First-principles data

TaNbAsP (Imm2) | GGA-PBEsol | unit-cell volume 130.3 Å³ | number of formula units Z 2 | volume per atom 16.29 Å³
alpha-cristobalite SiO2 (P41212) | non-SCC DFTB (tight binding) | unit cell volume (12 atoms) 162.2 Å³ | volume per atom 13.52 Å³
AuPtSr4 (P4/mmm) | r2SCAN+rVV10 | conventional cell volume (Z = 1) 206.0 Å³
Ni3Cu2O8 (R-3m) | r2SCAN+U | cell volume V (hexagonal axes) 400.5 Å³ | number of atoms in the cell 39
Zn2BaSiGe (Imm2) | GGA-PBEsol | cell volume (10 atoms) 204.9 Å³
In2CaS4 (Fddd) | r2SCAN+rVV10 | unit-cell volume (224 atoms) 5401 Å³
CrTaSiC3 (P3m1) | HSE | cell volume (Z = 1) 71.97 Å³
HgCd2MgSe4 (Pmm2) | GGA-PBE | conventional cell volume 234.3 Å³ | number of atoms in the cell 8
InAsSb2Se2Te4 (Imm2) | PET-OMAD-S (machine-learned potential) | conventional cell volume (Z = 2) 548.1 Å³
Sn4Mg4Te3SSe4 (P1) | PET-OMat-S (machine-learned potential) | conventional cell volume (16 atoms) 422.5 Å³
TiZrBa2O6 (Pmm2) | GGA-PBE | volume of the conventional unit cell 143.8 Å³ | number of atoms in the cell 10 | volume per atom 14.38 Å³
L21 AlRu2Ti | GGA-PBE | cell volume V (16 atoms) 225.7 Å³